First-principles data

Formula & Symmetry & Method & Result \\
\hline
UCa$_{2}$Rb$_{3}$O$_{6}$ & C2/m & r²SCAN+U & mean Bader basin volume (Rb) 23.2 Å³; mean Bader basin volume (Ca) 12.2 Å³; mean Bader basin volume (U) 15.7 Å³; mean Bader basin volume (O) 16.2 Å³ \\
Ag$_{5}$IrMg$_{6}$ & Immm & r²SCAN & mean Bader basin volume (Mg) 6.0 Å³; mean Bader basin volume (Ir) 34.8 Å³; mean Bader basin volume (Ag) 27.6 Å³ \\
dipotassium hexaiodorhenate & P2$_{1}$/c & r²SCAN+rVV10 & mean Bader basin volume (K) 22.7 Å³; mean Bader basin volume (Re) 17.4 Å³; mean Bader basin volume (I) 46.9 Å³ \\
Al$_{2}$Ga$_{7}$Mg$_{2}$ & P-1 & r²SCAN & mean Bader basin volume (Mg) 8.2 Å³; mean Bader basin volume (Ga) 23.7 Å³; mean Bader basin volume (Al) 13.4 Å³ \\
RhBaSbO$_{6}$ & P312 & r²SCAN & mean Bader basin volume (Ba) 26.0 Å³; mean Bader basin volume (Rh) 10.4 Å³; mean Bader basin volume (Sb) 9.3 Å³; mean Bader basin volume (O) 15.5 Å³ \\
La3In4Ge & I4/mcm & r²SCAN & mean Bader basin volume (La) 24.9 Å³; mean Bader basin volume (In) 30.5 Å³; mean Bader basin volume (Ge) 32.8 Å³ \\
ZnAg$_{2}$SiO$_{4}$ & I-4 & r²SCAN & mean Bader basin volume (Ag) 18.6 Å³; mean Bader basin volume (Zn) 10.0 Å³; mean Bader basin volume (Si) 2.8 Å³; mean Bader basin volume (O) 13.3 Å³ \\
Pu3Al & Pm-3m & r²SCAN & mean Bader basin volume (Pu) 25.1 Å³; mean Bader basin volume (Al) 24.7 Å³ \\